compound, symmetry, theory, remark, result
orthorhombic GaCuTi6, Pmm2, r²SCAN, -, unit-cell volume (16 atoms) 257.8 Å³; volume per atom 16.11 Å³
tetragonal InCuRbN2, P-4m2, PBE, -, conventional cell volume 101.9 Å³; number of atoms in the cell 5
Ca2ZnGa3Al4, P-4m2, r²SCAN, -, conventional cell volume 197.1 Å³; number of atoms in the cell 10
tetragonal Ni3FeCa2P4, P-4m2, PET-OMat-S (machine-learned potential), not the ground state, unit cell volume (10 atoms) 145.3 Å³
rhombohedral AgSr2As, R-3m, LAK, -, "volume of the conventional unit cell (hexagonal axes, 12 atoms) 432.8 Å³"
orthorhombic Sn2Ge3C, Imm2, r²SCAN, -, volume of the conventional unit cell (12 atoms) 265.9 Å³; volume per atom 22.16 Å³
HfTiVN3, P3m1, PBEsol, -, cell volume V (Z = 1) 58.38 Å³
cubic CoNbSi, F-43m, MACE-MPA-0 (machine-learned potential), -, unit cell volume 183.3 Å³; number of atoms in the cell 12; volume per atom 15.28 Å³
tetragonal NbTaVC3, P4mm, r²SCAN, -, unit cell volume (12 atoms) 126.6 Å³
Zn4OTe3, P-43m, OFR2, -, conventional cell volume (8 atoms) 183.2 Å³
rhombohedral IrRu4, R-3m, r²SCAN, -, "unit cell volume (hexagonal axes, 15 atoms) 205.2 Å³"
LiCdAlTe3, Cm, PBEsol, -, conventional cell volume (Z = 2) 371.2 Å³; volume per atom 30.93 Å³
21R-silicon carbide, R3m, PBE, -, "unit-cell volume (hexagonal axes, 42 atoms) 440.9 Å³; volume per atom 10.50 Å³"
monoclinic Lu2Si2Se7, C2/m, HSE06, -, unit cell volume (Z = 2) 607.5 Å³; volume per atom 27.61 Å³
YZn11Al, C2/m, r²SCAN, -, unit cell volume (Z = 2) 397.5 Å³
BaSO4, Pnma, optB88-vdW, -, unit cell volume 348.2 Å³; number of atoms in the cell 24; volume per atom 14.51 Å³
orthorhombic Rh2Ta, Cmcm, PET-OMat-S (machine-learned potential), -, unit cell volume (12 atoms) 184.1 Å³
tetragonal CuAg2RbS2, I4/mmm, PBEsol+D3(BJ), -, cell volume 265.8 Å³; number of atoms in the cell 12
MgNi2H3, Cmce, r²SCAN, -, cell volume V (Z = 4) 181.1 Å³
cubic AgICl6, Fm-3m, r²SCAN, -, unit cell volume (32 atoms) 1083 Å³
TaTi3C4, P-43m, LDA, -, conventional cell volume (Z = 1) 102.3 Å³
orthorhombic Ga4Ni5Ca2, Fmmm, r²SCAN, -, unit-cell volume 703.6 Å³; number of formula units Z 4
monoclinic InScRbCsO4, P2/m, SevenNet-0 (machine-learned potential), -, unit cell volume 132.1 Å³; number of atoms in the cell 8
Tl4BiO2F3, P4/nmm, r2SCAN+rVV10, -, unit cell volume 419.6 Å³; number of formula units Z 2; volume per atom 20.98 Å³